Calculated properties

Q: What does r²SCAN give for BaMnPF in P4/nmm, no. 129?
A: The electric field gradient Vzz at Ba is -3.01 ×10²¹ V/m², the EFG asymmetry parameter η at the Ba site is 0.00, the Ba quadrupolar coupling magnitude is 17.2 MHz, the frequency of the uppermost Ba NQR line is 8.58 MHz, the electric field gradient Vzz at Mn is 2.93 ×10²¹ V/m² and the EFG asymmetry parameter η at the Mn site is 0.00.

Task: estimate the r2SCAN+rVV10 result for C₁₈H₁₇NO₄ in P-1, no. 2.
Answer: electric field gradient Vzz at N -3.80 ×10²¹ V/m², EFG asymmetry parameter η at the N site 0.10, N quadrupolar coupling magnitude 1.88 MHz and frequency of the uppermost N NQR line 1.46 MHz

Q: What does r²SCAN give for Fr2ZnF5 in P4/mmm?
A: The electric field gradient Vzz at Fr is 31.3 ×10²¹ V/m², the EFG asymmetry parameter η at the Fr site is 0.58, the electric field gradient Vzz at Zn is -8.70 ×10²¹ V/m², the EFG asymmetry parameter η at the Zn site is 0.00, the Zn quadrupolar coupling magnitude is 25.7 MHz and the frequency of the uppermost Zn NQR line is 7.70 MHz.

Q: What does r2SCAN+rVV10 give for Zn₂(TeO₃)Br₂ in Pccn, no. 56?
A: The electric field gradient Vzz at Te is -45.9 ×10²¹ V/m² and the EFG asymmetry parameter η at the Te site is 0.10.

Q: What does r²SCAN give for BaSrNi₂As₄ in Amm2, no. 38?
A: The electric field gradient Vzz at Ba is 1.17 ×10²¹ V/m², the EFG asymmetry parameter η at the Ba site is 0.55, the Ba quadrupolar coupling magnitude is 6.70 MHz, the frequency of the uppermost Ba NQR line is 3.52 MHz, the electric field gradient Vzz at Sr is -0.45 ×10²¹ V/m² and the EFG asymmetry parameter η at the Sr site is 0.31.

Q: What does r²SCAN give for MoCo3Ga2 in P4/mmm?
A: The electric field gradient Vzz at Mo is 4.46 ×10²¹ V/m², the EFG asymmetry parameter η at the Mo site is 0.00, the Mo quadrupolar coupling magnitude is 2.37 MHz, the frequency of the uppermost Mo NQR line is 0.712 MHz, the electric field gradient Vzz at Ga is -1.56 ×10²¹ V/m² and the EFG asymmetry parameter η at the Ga site is 0.00.

Q: What does r²SCAN give for Li₆TlIrO₆ in R-3m, no. 166?
A: The electric field gradient Vzz at Li is 0.179 ×10²¹ V/m², the EFG asymmetry parameter η at the Li site is 0.32, the Li quadrupolar coupling magnitude is 0.173 MHz and the frequency of the uppermost Li NQR line is 0.088 MHz.

Task: estimate the r2SCAN+U result for SrSnVO₅ in C2/c, no. 15.
Answer: electric field gradient Vzz at V -4.74 ×10²¹ V/m², EFG asymmetry parameter η at the V site 0.85, V quadrupolar coupling magnitude 5.97 MHz and frequency of the uppermost V NQR line 1.18 MHz

Task: estimate the r²SCAN result for Mg₂Ir₃Zn₃ in Amm2, no. 38.
Answer: electric field gradient Vzz at Mg -2.56 ×10²¹ V/m², EFG asymmetry parameter η at the Mg site 0.40, Mg quadrupolar coupling magnitude 12.3 MHz and frequency of the uppermost Mg NQR line 3.59 MHz

Task: estimate the r²SCAN result for Pd2AgCd3 in P4/mmm.
Answer: electric field gradient Vzz at Pd 3.74 ×10²¹ V/m², EFG asymmetry parameter η at the Pd site 0.00, Pd quadrupolar coupling magnitude 59.7 MHz, frequency of the uppermost Pd NQR line 17.9 MHz, electric field gradient Vzz at Ag 2.36 ×10²¹ V/m² and EFG asymmetry parameter η at the Ag site 0.00

Q: What does r²SCAN give for CaNb₃O₆ in Immm, no. 71?
A: The electric field gradient Vzz at Ca is 3.22 ×10²¹ V/m², the EFG asymmetry parameter η at the Ca site is 0.63, the Ca quadrupolar coupling magnitude is 3.17 MHz and the frequency of the uppermost Ca NQR line is 0.652 MHz.

Task: estimate the r2SCAN+rVV10 result for BaPt2Bi2 in P21/m.
Answer: electric field gradient Vzz at Ba 3.80 ×10²¹ V/m², EFG asymmetry parameter η at the Ba site 0.77, Ba quadrupolar coupling magnitude 21.7 MHz and frequency of the uppermost Ba NQR line 11.9 MHz

Q: What does r²SCAN give for Y₂CuZn₅ in Cmcm, no. 63?
A: The electric field gradient Vzz at Cu is 4.18 ×10²¹ V/m², the EFG asymmetry parameter η at the Cu site is 0.11, the Cu quadrupolar coupling magnitude is 22.2 MHz and the frequency of the uppermost Cu NQR line is 11.1 MHz.

Q: What does r²SCAN give for CaGaTeO₅ in C2/c, no. 15?
A: The electric field gradient Vzz at Ca is 5.81 ×10²¹ V/m², the EFG asymmetry parameter η at the Ca site is 0.05, the Ca quadrupolar coupling magnitude is 5.73 MHz, the frequency of the uppermost Ca NQR line is 1.23 MHz, the electric field gradient Vzz at Ga is 3.48 ×10²¹ V/m² and the EFG asymmetry parameter η at the Ga site is 0.34.

Task: estimate the r2SCAN+rVV10 result for RbPdTe in C2/m.
Answer: electric field gradient Vzz at Rb -2.55 ×10²¹ V/m², EFG asymmetry parameter η at the Rb site 0.23, Rb quadrupolar coupling magnitude 8.23 MHz, frequency of the uppermost Rb NQR line 4.15 MHz, electric field gradient Vzz at Pd 4.35 ×10²¹ V/m² and EFG asymmetry parameter η at the Pd site 0.98

Task: estimate the r2SCAN+rVV10 result for KLiPtCl₆ in P312, no. 149.
Answer: electric field gradient Vzz at K -1.47 ×10²¹ V/m², EFG asymmetry parameter η at the K site 0.00, K quadrupolar coupling magnitude 2.14 MHz, frequency of the uppermost K NQR line 1.07 MHz, electric field gradient Vzz at Li 0.026 ×10²¹ V/m² and EFG asymmetry parameter η at the Li site 0.00

Q: What does r²SCAN give for body-centered cubic Ag₃PO₄?
A: The electric field gradient Vzz at Ag is 14.2 ×10²¹ V/m², the EFG asymmetry parameter η at the Ag site is 0.00, the electric field gradient Vzz at P is 0.00 ×10²¹ V/m², the electric field gradient Vzz at O is 8.07 ×10²¹ V/m², the EFG asymmetry parameter η at the O site is 0.00 and the O quadrupolar coupling magnitude is 4.99 MHz.

Task: estimate the r2SCAN+U result for Tl2FeTiO6 in R3.
Answer: electric field gradient Vzz at Fe 0.77 ×10²¹ V/m², EFG asymmetry parameter η at the Fe site 0.00, electric field gradient Vzz at Ti 1.36 ×10²¹ V/m², EFG asymmetry parameter η at the Ti site 0.00, Ti quadrupolar coupling magnitude 8.10 MHz and frequency of the uppermost Ti NQR line 1.74 MHz

Q: What does r²SCAN give for ScPt₂ in Pnma, no. 62?
A: The electric field gradient Vzz at Sc is 1.63 ×10²¹ V/m², the EFG asymmetry parameter η at the Sc site is 0.91, the Sc quadrupolar coupling magnitude is 8.70 MHz and the frequency of the uppermost Sc NQR line is 1.70 MHz.

Q: What does r²SCAN give for SrLaGa₃ in Cmcm, no. 63?
A: The electric field gradient Vzz at Sr is 0.79 ×10²¹ V/m², the EFG asymmetry parameter η at the Sr site is 0.49, the Sr quadrupolar coupling magnitude is 5.84 MHz, the frequency of the uppermost Sr NQR line is 0.954 MHz, the electric field gradient Vzz at La is -2.23 ×10²¹ V/m² and the EFG asymmetry parameter η at the La site is 0.52.

Task: estimate the r²SCAN result for Ti₂Mo in C2/m, no. 12.
Answer: electric field gradient Vzz at Ti 1.32 ×10²¹ V/m², EFG asymmetry parameter η at the Ti site 0.87, Ti quadrupolar coupling magnitude 7.86 MHz, frequency of the uppermost Ti NQR line 1.55 MHz, electric field gradient Vzz at Mo 9.45 ×10²¹ V/m² and EFG asymmetry parameter η at the Mo site 0.34

Q: What does r²SCAN give for Rh₃SnB in P4/mbm, no. 127?
A: The electric field gradient Vzz at Sn is 20.1 ×10²¹ V/m², the EFG asymmetry parameter η at the Sn site is 0.16, the electric field gradient Vzz at B is 0.26 ×10²¹ V/m², the EFG asymmetry parameter η at the B site is 0.00, the B quadrupolar coupling magnitude is 0.251 MHz and the frequency of the uppermost B NQR line is 0.126 MHz.

Q: What does r2SCAN+rVV10 give for Ba₂PdZrSe₅ in Cmc2₁, no. 36?
A: The electric field gradient Vzz at Zr is -4.97 ×10²¹ V/m², the EFG asymmetry parameter η at the Zr site is 0.49, the Zr quadrupolar coupling magnitude is 21.2 MHz and the frequency of the uppermost Zr NQR line is 6.09 MHz.

Q: What does r2SCAN+rVV10 give for stibioclaudetite (SbAsO₃)?
A: The electric field gradient Vzz at Sb is -38.5 ×10²¹ V/m², the EFG asymmetry parameter η at the Sb site is 0.23, the Sb quadrupolar coupling magnitude is 505 MHz, the frequency of the uppermost Sb NQR line is 150 MHz, the electric field gradient Vzz at As is -27.7 ×10²¹ V/m² and the EFG asymmetry parameter η at the As site is 0.09.